HSE06+SOC gives holes in BaMgSi (space group P4/nmm) a thermoelectric power (TEP) at 600 K with doping of 1e+18 per cubic centimetre of 23 μV K⁻¹, a thermoelectric power (TEP) at 600 K with doping of 1e+19 per cubic centimetre of 24 μV K⁻¹, a thermoelectric power (TEP) at 600 K with doping of 1e+20 per cubic centimetre of 32 μV K⁻¹ and a thermoelectric power (TEP) at 600 K with doping of 1e+21 per cubic centimetre of 36 μV K⁻¹.

r2SCAN meta-GGA gives Rb2HfSi2O7 (space group P21/m) a number of electrons in occupied 2p states per O atom of 5.1 and a normalized first moment of the occupied O 2p projected density of states about the VBM of -2.33 eV.

PBEsol+DMFT gives WCo2Pt (space group P4/mmm) a largest persistent d-electron local moment in the paramagnet of 0.180 μ_B, a largest instantaneous d-shell magnetic moment of 1.476 μ_B and a QP mass enhancement of 1.304.

DFT (PBEsol) gives Ga5NAs2Sb2 (space group R3m) an enthalpy of formation of 0.0 eV atom⁻¹.

r2SCAN+rVV10 predicts that C26H26N2O3S (space group P1) has a computed electronic band gap of 1.7 eV.

r2SCAN meta-GGA gives alpha-Mg2C3 an enthalpy of formation of 0.1 eV atom⁻¹. Measurements on Mg2C3 (Pnnm) find a formation enthalpy of 79.5 kJ/mol (298 K).

HSE06 hybrid DFT predicts that WLu2O6 (space group C2/c) has a computed electronic band gap of 3.9 eV.

r2SCAN+rVV10 shifted to the HSE06 gap gives BiIn2S4 (space group P4/nnc) a n⊥c (λ = 589 nm) of 2.84 and a refractive index for 589 nm light polarised parallel to the c-axis of 2.89.

r2SCAN meta-GGA gives InAgPd3Sr (space group P-6m2) a ρλ product along the least favorable axis of 25.7 ×10⁻¹⁶ Ω m².

r2SCAN and r2SCAN+rVV10 predicts that Ga2InTe3 (space group C2/m) has a static dielectric constant κ of 11.

r2SCAN meta-GGA predicts that ZnPd6Ba2Si (space group R-3m) has a rigidity modulus of 25.4 GPa, a modulus of elasticity in tension of 69.5 GPa, a Poisson's ratio of 0.37, a density of 7.89 g cm⁻³, a bulk modulus B of 87.9 GPa and a universal anisotropy factor AU of 0.84.

HSE06+BSE gives PtLi2H6 (space group Fm-3m) (uniaxial [110] strain of +1%) a refractive index n at 589 nm with electron-hole interaction of 2.256.

r2SCAN meta-GGA predicts that the ordered Hf2.5Zr1.5N(201) surface (space group C2/m) has a surface energy σ of 1.9 J/m^2.

r2SCAN meta-GGA predicts that Ga2MgCa (space group Pnma) has a second-order elastic constant C11 of 72.1 GPa, a second-order elastic constant C12 of 18.7 GPa, a second-order elastic constant C13 of 30.8 GPa, a second-order elastic constant C22 of 127 GPa, a second-order elastic constant C23 of 20.3 GPa and a second-order elastic constant C33 of 87.2 GPa.

PBEsol+DMFT at 600 K with a fixed double counting, paramagnetic predicts that GaCoMg (space group Imma) has an Eg (DMFT, paramagnetic) of 0.0 eV, a DMFT mass renormalization of 2.00, a DMFT Sommerfeld coefficient per mole of formula units of 20.0 mJ/(mol K²), a maximum DMFT instantaneous local moment √⟨m_z²⟩ of 1.44 μ_B and a largest screened local moment along one axis from paramagnetic DMFT of 0.56 μ_B.

r2SCAN+rVV10 predicts that C14H19NO3S (space group P-1) has a C–H nearest-neighbor distance of 1.08 angstrom, a C–O nearest-neighbor distance of 1.36 angstrom, a shortest C–C bond length of 1.38 angstrom, an O–S nearest-neighbor distance of 1.44 angstrom and a C–N nearest-neighbor distance of 1.48 angstrom.

spin-polarised G0W0 from HSE06 predicts that SnMnZn2Cu2O6 (space group Pm) (start: HSE06) has a height of the lowest empty d state above the conduction band bottom from one-shot GW on top of HSE06 of 4.22 eV.

HSE06 hybrid DFT gives v_Zn⁰ in GaZn3Nb2 (space group R-3m) (24-atom supercell) an electronic density of states near the Fermi level (within about 0.4 eV) of 0.389 states/eV per atom.

r2SCAN meta-GGA gives AlCuBa (space group P2_13) a modulus of the copper nuclear quadrupole coupling e²Qq/h of 35.1 MHz, a maximum copper nuclear quadrupole resonance (NQR) frequency of 17.5 MHz, an electric field gradient (EFG) Vzz at aluminum nuclei of 3.27 ×10²¹ V/m², a η of the EFG at Al of 0.00, a modulus of the aluminum nuclear quadrupole coupling e²Qq/h of 11.6 MHz and a maximum aluminum nuclear quadrupole resonance (NQR) frequency of 3.48 MHz.

r2SCAN meta-GGA gives CuY3SiSe7 (space group P6_3) a conduction-band effective mass of 0.79 m_0.

r2SCAN+SOC predicts that PbO2 (space group Pnma) (remark: The undoped crystal's own electrons and holes change the coefficient by 10 μV/K or more up to 10²¹ per cm³ at 300 K, up to 10²¹ at 600 K and up to 10²¹ at 900 K, and the second set's often at heavier doping and lower temperature too. Those values, of which some even have their sign reversed, hang on the overlap, and on giving electrons and holes the same relaxation time. r2SCAN can close a real gap) has an undoped conductivity σ along lattice vector c divided by scattering time τ at 300 K of 3.2 ×10¹⁸ per Ω m s, an undoped conductivity σ along lattice vector c divided by scattering time τ at 600 K of 6.7 ×10¹⁸ per Ω m s and an undoped conductivity σ along lattice vector c divided by scattering time τ at 900 K of 11 ×10¹⁸ per Ω m s.

r2SCAN meta-GGA gives Ag2SrO3 (space group Pmmn) a density of states at the Fermi energy of 0.24 per eV per atom.

r2SCAN meta-GGA gives Ir3RuSc4 (space group I4/mmm) an average Bader charge of Sc of 1.59 e, an average Bader charge of Ru of -1.21 e and an average Bader charge of Ir of -1.72 e.

HSE06+SOC gives lautite (CuAsS) (space group Pnma) an undoped conductivity σ along lattice vector c divided by scattering time τ at 300 K of 1.8e-05 ×10¹⁸ per Ω m s, an undoped conductivity σ along lattice vector c divided by scattering time τ at 600 K of 0.014 ×10¹⁸ per Ω m s and an undoped conductivity σ along lattice vector c divided by scattering time τ at 900 K of 0.17 ×10¹⁸ per Ω m s.